{"compound": "β-SiB₃(100) with a face-centered cubic Au(100) overlayer, fit 4", "method": "r2SCAN+rVV10", "remark": "this method failed a lab check: work of separation", "W_sep [J/m2]": 3.01}
{"compound": "R-3m RbNdS2(10-14) on P4mm BaTiO3(210)", "method": "r2SCAN+rVV10", "W_sep [J/m2]": 1.26, "shortest nearest-neighbor distance across the interface [angstrom]": 2.41, "interfacial dipole [eV]": -0.237}
{"compound": "cubic BP(110) with a cubic Nb₃Sn(110) overlayer", "method": "r2SCAN+rVV10", "remark": "this method failed a lab check: work of separation", "W_sep [J/m2]": 4.33}
{"compound": "tetragonal KAlF₄(001) with an orthorhombic NiGe(001) overlayer", "method": "r2SCAN+rVV10", "remark": "this method failed a lab check: work of separation", "W_sep [J/m2]": 0.189}